First-principles data

crystal; space group; theory; result
TbNi2P2; I4/mmm; GGA-PBEsol; conventional cell volume (Z = 2) 135.8 Å³
MoHfN₂; P-6m2; RPBE; volume of the unit cell (Z = 1) 44.38 Å³
PtTiSi₂; Pmn2₁; LAK; "unit cell volume 124.7 Å³; number of atoms in the cell 8; volume per atom 15.59 Å³"
AgTaS3; P21/m; r2SCAN+rVV10; cell volume V (10 atoms) 193.4 Å³
GaAl₃Pt₂Sr₂Si₂; C2; GGA-PBEsol; "cell volume V 388.6 Å³; number of formula units Z 2"
HgPbF₆; R-3; r2SCAN+rVV10; "cell volume V (hexagonal axes) 366.5 Å³; number of formula units Z 3"
SrCuTe₂O₆; C2/c; r2SCAN+U; "conventional cell volume 662.8 Å³; number of atoms in the cell 40; volume per atom 16.57 Å³"
HfIn₂GeTe₆; P3; r2SCAN+rVV10; "conventional cell volume 638.8 Å³; number of formula units Z 2"
iron(II) molybdate (FeMoO₄); I-4m2; r2SCAN+U; "cell volume V 317.2 Å³; number of atoms in the cell 12; volume per atom 26.43 Å³"
Zn₂Sc; P-3m1; r²SCAN; "volume of the conventional unit cell 100.5 Å³; number of atoms in the cell 6"
Li2Sb2SeS3; Pm; GGA-PBE; "volume of the unit cell 182.8 Å³; number of formula units Z 1"
Na2As; P-62m; r²SCAN; volume of the unit cell (Z = 3) 200.2 Å³
CoV₄Nb; F-43m; PET-OMat-S (machine-learned potential); cell volume (24 atoms) 340.0 Å³
GaHg₂CsS₄; I-42m; r2SCAN+rVV10; "conventional cell volume 409.9 Å³; number of atoms in the cell 16"
PbZrO4; I41md; r²SCAN; cell volume (Z = 4) 323.3 Å³
RuCuBr₆; C2/m; r2SCAN+rVV10; "cell volume (Z = 2) 425.9 Å³; volume per atom 26.62 Å³"
C15 LaOs2; Fd-3m; GGA-PBEsol; "cell volume V 449.6 Å³; number of atoms in the cell 24; volume per atom 18.73 Å³"
MoCaBa₂O₆; I4/m; PET-OMat-S (machine-learned potential); unit cell volume (Z = 2) 304.4 Å³
GaRu₂SrAs; I4mm; LDA; "unit-cell volume (Z = 2) 183.4 Å³; volume per atom 18.34 Å³"
Al₂RuTi; Fm-3m; r²SCAN; unit cell volume (Z = 4) 231.3 Å³
KPd3BiS2; R-3m; r²SCAN; "unit cell volume (hexagonal axes) 467.5 Å³; number of atoms in the cell 21"
BiTmO₃; R3c; r²SCAN; unit-cell volume (hexagonal axes, 30 atoms) 458.7 Å³
Zr2CBr2; P-3m1; r²SCAN; volume of the unit cell (Z = 1) 104.1 Å³
VHfSSe₃; P3m1; PBE+D3(BJ); "volume of the conventional unit cell 251.8 Å³; number of formula units Z 2"